First-principles data

BAs [F-43m], Si migration by the interstitial mechanism, zinc-blende, charge +2 by r2SCAN (remark: In r2SCAN a form with the displaced host atom further from the guest, or the host further rearranged, lies up to 0.8 eV below the lowest compact form) → migration barrier (in all three dimensions) 1.64 eV
TlAgPbF6 [P42nm] by r²SCAN + SOC → valence spin splitting 16 meV, conduction spin splitting 100 meV
V (110)/1L-HfS₂ contact by r²SCAN+rVV10 with HSE06 band edges (remark: the sheet didn't stay whole; this method failed a lab check: a barrier's change between two contacts, against spectra) → electron barrier 0.479 eV, hole barrier 1.57 eV
monoclinic BeAs₂ [P2₁/c] by r2SCAN → shear modulus 52.6 GPa, Young's modulus 127 GPa, Poisson ratio 0.20, density 4.56 g/cm³, hydrostatic bulk modulus 71.1 GPa, universal anisotropy index 0.20
Li2TeCl6 [P-31m], +1.5% uniaxial strain along [1-100] by rev-vdW-DF2 → volume 24 Å³/atom
orthorhombic SnCdGeO₄ [Pmc2₁], silicon-on-germanium substitution, 1 in 4 by GAM (remark: doubtful: it includes the strain energy of another functional's geometry) → substitution energy -0.6 eV
monoclinic Cd₂Mg₂TeSe₃ [C2] by r2SCAN → electronic permittivity by r2SCAN 5.41
monoclinic Bi₂InZnBa [C2/m] by r²SCAN+rVV10 (remark: elastically unstable) → elastic constant (C11) 38.7 GPa, elastic constant (C12) 21.5 GPa, elastic constant (C13) 13.4 GPa, elastic constant (C22) 51.1 GPa, elastic constant (C23) 18.7 GPa, elastic constant (C33) 56.9 GPa
NaTi8O13 [R-3] by r²SCAN+DMFT at 600 K with no U on the anions → weight of the conductivity under 0.5 eV by DMFT, as a share of the bands' 89 %, daylight transmittance of a metal's 10 nm film by DMFT 82 %, solar absorptance of a flat surface by DMFT 52.7 %, absorption coefficient at 5000 nm by DMFT 10.5 per μm, reflectance at 5000 nm by DMFT 62 %, paramagnet's gap in DMFT's optics 0.0 eV
YIr2In7 [I4/mmm] by r2SCAN → states at the Fermi level per eV per atom of its element (Y 4d) 0.70, states at the Fermi level per eV per atom of its element (Ir 5d) 0.62, states at the Fermi level per eV per atom of its element (In 5s) 0.047, states at the Fermi level per eV per atom of its element (In 5p) 0.31
tetragonal ReGd₂O₅ [P4/n] by r2SCAN → bulk modulus 145 GPa
tetragonal InScS₃ [I4₁/amd] by HSE06 → volume 23 Å³/atom
CaAl2Si2 [P-3m1] by HSE06 + SOC → undoped Seebeck coefficient with scattering by density of states (300 K) -21 μV/K, undoped Seebeck coefficient with scattering by density of states (600 K) -36 μV/K, undoped Seebeck coefficient with scattering by density of states (900 K) -42 μV/K
monoclinic SnNH₃BrCl [Cm] by rev-vdW-DF2 → magnetic moment 0.0 μB/atom
monoclinic MgMnCm₂O₆ [P2₁/c] by r²SCAN+U → electrons per atom (filled shells, Mn 3d) 4.8, band centre from the valence band top (filled shells, Mn 3d) -4.16 eV, electrons per atom (filled shells, Cm 6d) 1.2, band centre from the valence band top (filled shells, Cm 6d) -3.23 eV, electrons per atom (filled shells, Cm 5f) 7.1, band centre from the valence band top (filled shells, Cm 5f) -0.81 eV
HfVAl [Cmcm] by r2SCAN → states at Fermi level with spin-orbit coupling 0.56 per eV per atom, cohesive energy with spin-orbit coupling 5.03 eV/atom
Hf2FeIr3 [Cmmm] by r2SCAN → density 17.28 g/cm³, mean distance to the nearest neighbour 2.720 Å, lattice constant a 4.137 Å, lattice constant b 12.61 Å, lattice constant c 3.646 Å, mean distance from the Hf site to its 12 nearest neighbours 2.852 Å
orthorhombic Sn₂BF₇ [Pnma] by HSE06 → calculated band gap 5.4 eV
tetragonal FeCaC [P4₂/nnm] by r2SCAN → magnetic moment 0.0 μB/atom
orthorhombic GeTe [Pnma], electron transport by r²SCAN + SOC (remark: The undoped crystal's own electrons and holes change the coefficient by 10 μV/K or more up to 10¹⁹ per cm³ at 600 K and up to 10¹⁹ at 900 K, and the second set's often at heavier doping and lower temperature too. Those values hang on the gap, and on giving electrons and holes the same relaxation time. r2SCAN usually makes a gap too narrow. HSE06 gives these bands a gap of 0.48 eV) → highest power factor over relaxation time (with a coefficient of at least 100 microvolt per K, 600 K) 23 ×10¹⁰ W/(m K² s), highest power factor over relaxation time (with a coefficient of at least 100 microvolt per K, 900 K) 47 ×10¹⁰ W/(m K² s)
In0.75Al0.25As/AlAs0.4375Sb0.5625 on InP(110) by HSE06 + SOC → electron barrier from the first layer into the second 0.598 eV, hole barrier from the first layer into the second -0.099 eV, calculated first layer's gap 0.900 eV, calculated second layer's gap 1.399 eV
cubic CaNaAs [F-43m], on the lattice of NaCaP by HSE06 → onset of strong absorption (10 per μm) 2.810 eV, reflectance at 589 nm 20.60 %, refractive index at 589 nm 2.662, extinction coefficient at 589 nm 0.000, refractive index at 193 nm 1.384, extinction coefficient at 193 nm 1.441
orthorhombic Al₃W₃Nb₂TaTi₃ [Imm2], +2% biaxial strain in the (001) plane by N12 → volume 16 Å³/atom
a-Hf₀.₇₁Al₀.₂₉O₀.₇₆N₀.₇₃ by r²SCAN+rVV10 (remark: a learned potential made the glass) → mean Born charge (Al) 2.94 e, mean Born charge (Hf) 4.74 e, mean Born charge (N) -3.14 e, mean Born charge (O) -2.54 e
orthorhombic HfO₂ [Pca2₁], titanium-on-hafnium substitution complexed with a silicon-on-hafnium substitution by r2SCAN (remark: the host may rearrange around Si_Hf–Ti_Hf(+2)) → binding energy (positive if they attract) (Si_Hf(+1) + Ti_Hf(+1) → Si_Hf–Ti_Hf(+2)) 0.45 eV
monoclinic CdFeS₂O₈ [C2/m] by HSE06 → sizes of the largest moments within atomic spheres (Fe) 3.46 μB
rhombohedral Pd₃Mo [R-3m] by HSE06 → volume 15 Å³/atom
cubic Ni₂CoMg₃ [Fd-3m] by r2SCAN → site moments (Co) 1.84 μB
Pd5BiSe [P4/mmm] by r2SCAN → bulk modulus 133 GPa
spinel In₂ZnO₄ by r2SCAN → magnetic moment 0.0 μB/atom
rhombohedral Pd₂Se₃ [R-3c] by r2SCAN → mean Bader charge (Pd) 0.28 e, mean Bader charge (Se) -0.19 e
monoclinic As₂TlO₄F [C2/m] by SevenNet-0 (machine-learned potential) (remark: doubtful: it relaxed to a cell whose proportions differ from the given one's by over 8%) → lowest optical phonon at the zone centre (negative if imaginary) -65.26 cm⁻¹